At the PBEsol level, N-niobia shows a unit cell volume of 1573 Å³ and a number of formula units Z of 16. According to r2SCAN, antifluorite dilithium telluride [Fm-3m] has a cell volume (Z = 4) of 276.3 Å³. At the r²SCAN+rVV10 level, WHg7As16 [P1] shows a cell volume (24 atoms) of 606.5 Å³. At the PBEsol level, ordered AlP0.75Sb0.25 [Amm2] shows a conventional cell volume (16 atoms) of 359.5 Å³. At the r2SCAN level, LaPdSb [P63mc] shows a volume of the unit cell of 153.2 Å³ and a number of formula units Z of 2. According to MACE-MPA-0 (machine-learned potential), Ca2Ir2Ag [Immm] has a unit-cell volume (10 atoms) of 218.4 Å³. At the r²SCAN+rVV10 level, TbB [R-3m] shows a unit cell volume (hexagonal axes, 12 atoms) of 204.2 Å³. At the PET-OMat-S (machine-learned potential) level, Sc4Zr2In2ON [I4/mmm] shows a volume of the unit cell (Z = 2) of 359.9 Å³. According to EAM (force field), AlCo [R-3m] (remark: doubtful: it relaxed to a cell whose proportions differ from the given one's by over 8%) has a unit cell volume (hexagonal axes, Z = 3) of 81.99 Å³. At the PBEsol level, Si2CGe [P63mc] shows a unit cell volume (8 atoms) of 120.2 Å³. At the MACE-MPA-0+D3(BJ) (machine-learned potential) level, C16H8Br2As2O2 [P21/c] (remark: doubtful: the cells may differ in a second way, such as a distortion that only some of them made, so their differences needn't come from the stated change) shows a unit cell volume (60 atoms) of 814.7 Å³. At the LDA level, hexagonal close-packed zirconium shows a unit cell volume (2 atoms) of 43.61 Å³ and a volume per atom of 21.80 Å³. At the WC level, KScS2 [R-3m] shows a cell volume V (hexagonal axes) of 268.9 Å³, a number of atoms in the cell of 12 and a volume per atom of 22.41 Å³. According to r2SCAN, PtBeSi [Pnma] has a unit cell volume of 156.5 Å³, a number of formula units Z of 4 and a volume per atom of 13.04 Å³. According to rev-vdW-DF2, CdSn2GeO4 [Cm] has a volume of the unit cell (16 atoms) of 254.8 Å³. At the r2SCAN level, Al2Ga6PAs7 [Cm] shows a unit cell volume (32 atoms) of 723.3 Å³. According to PBEsol, dicesium plutonium hexachloride [P-3m1] has a cell volume of 283.6 Å³ and a number of atoms in the cell of 9. At the r2SCAN level, CaAlMn2Bi4 [Pmm2] shows a conventional cell volume (Z = 1) of 218.1 Å³. According to AM05, Zr3NiSi4 [Pm] has a conventional cell volume of 128.9 Å³ and a number of atoms in the cell of 8. According to r2SCAN, LiTiRuGa [F-43m] has a unit-cell volume of 222.9 Å³, a number of atoms in the cell of 16 and a volume per atom of 13.93 Å³. At the r²SCAN+rVV10 level, RbKIn2Cl4 [P2/m] shows a unit cell volume of 258.6 Å³ and a number of formula units Z of 1. At the LDA level, NiPt3Al8 [Pm-3m] shows a cell volume of 194.9 Å³ and a number of formula units Z of 1. According to Stillinger-Weber (force field), Cd3HgS2Te2 [P3m1] has a unit-cell volume of 232.5 Å³ and a number of atoms in the cell of 8. At the PBEsol level, rutile germanium oxide [P42/mnm] shows a volume of the unit cell of 56.55 Å³ and a number of atoms in the cell of 6.